When Al8BC5 (R-3m) is calculated with r²SCAN, the ε″ (interband, 0.5 eV) is 14, the ε″ (interband, 0.75 eV) is 14, the ε″ (interband, 1 eV) is 7.0, the ε″ (interband, 1.25 eV) is 3.5, the ε″ (interband, 1.5 eV) is 1.9 and the ε″ (interband, 2 eV) is 0.75.